Within r²SCAN, TiIrAl (P-62m, no. 189) is found to have a permittivity at 633 nm (ε1) of 8.5 and a permittivity at 633 nm (ε2) of 28. Within r²SCAN, Ti5SbP2 (I4/mcm, no. 140) is found to have a permittivity at 633 nm (ε1) of -1.4 and a permittivity at 633 nm (ε2) of 18. Pt4In (I4/m, no. 87) was studied in r²SCAN, where its permittivity at 633 nm (ε1) equals -10 and its permittivity at 633 nm (ε2) equals 28. Cr3Ge (Pm-3n, no. 223) was studied in r²SCAN, where its permittivity at 633 nm (ε1) equals 3.4 and its permittivity at 633 nm (ε2) equals 26. LaRhIrGe2 (P4/nmm, no. 129) was studied in r²SCAN, where its permittivity at 633 nm (ε1) equals -1.9 and its permittivity at 633 nm (ε2) equals 14. Within r²SCAN, Zr3IrAl3 (Cmcm) is found to have a permittivity at 633 nm (ε1) of -0.65 and a permittivity at 633 nm (ε2) of 18. Y8BTe3Se3 (R-3m, no. 166) was studied in r²SCAN+rVV10, where its permittivity at 633 nm (ε1) equals -0.35 and its permittivity at 633 nm (ε2) equals 7.6. Within r²SCAN, Pd5AuAs2 (Immm) is found to have a permittivity at 633 nm (ε1) of -8.1 and a permittivity at 633 nm (ε2) of 16. Sc2CuAl9 (P4/mmm, no. 123) was studied in r²SCAN, where its permittivity at 633 nm (ε1) equals -13 and its permittivity at 633 nm (ε2) equals 38. YTaB4 (P6/mmm, no. 191) was studied in r²SCAN, where its permittivity at 633 nm (ε1) equals 1.5 and its permittivity at 633 nm (ε2) equals 22. MoNiP (Pnma, no. 62) was studied in r²SCAN, where its permittivity at 633 nm (ε1) equals 5.0 and its permittivity at 633 nm (ε2) equals 21. Within r²SCAN, CaZn11Ga (C2/m) is found to have a permittivity at 633 nm (ε1) of -23 and a permittivity at 633 nm (ε2) of 38. La2Ni2Ga3 (C2/m) was studied in r²SCAN, where its permittivity at 633 nm (ε1) equals -1.1 and its permittivity at 633 nm (ε2) equals 20. Within r²SCAN, Li3Pd (Fm-3m, no. 225) is found to have a permittivity at 633 nm (ε1) of -11 and a permittivity at 633 nm (ε2) of 8.8. TiMnCoGa (Pmmm) was studied in r²SCAN, where its permittivity at 633 nm (ε1) equals 3.8 and its permittivity at 633 nm (ε2) equals 25. Within r²SCAN, ScTi2Ru (Immm) is found to have a permittivity at 633 nm (ε1) of 5.4 and a permittivity at 633 nm (ε2) of 30. Within r²SCAN, Sc4HfAg3 (P4/mmm) is found to have a permittivity at 633 nm (ε1) of -4.3 and a permittivity at 633 nm (ε2) of 9.6. Within r²SCAN, MnRuSi2 (Pmma, no. 51) is found to have a permittivity at 633 nm (ε1) of 6.5 and a permittivity at 633 nm (ε2) of 14. Within r²SCAN, ZrCo2B2 (I4/mmm, no. 139) is found to have a permittivity at 633 nm (ε1) of -1.4 and a permittivity at 633 nm (ε2) of 25. Ta5B2P (I4/mcm, no. 140) was studied in r²SCAN, where its permittivity at 633 nm (ε1) equals 3.3 and its permittivity at 633 nm (ε2) equals 22. Within r²SCAN, Hf2NiGe2 (C2/m) is found to have a permittivity at 633 nm (ε1) of 6.7 and a permittivity at 633 nm (ε2) of 21. Within r²SCAN+rVV10, MgIn4SnSe8 (R3m, no. 160) is found to have a permittivity at 633 nm (ε1) of 8.3 and a permittivity at 633 nm (ε2) of 2.0. La8RuCu2 (C2/m) was studied in r²SCAN, where its permittivity at 633 nm (ε1) equals -8.7 and its permittivity at 633 nm (ε2) equals 23. Within r²SCAN, Ca2Pd3AuIn2 (P3m1, no. 156) is found to have a permittivity at 633 nm (ε1) of -8.0 and a permittivity at 633 nm (ε2) of 7.9.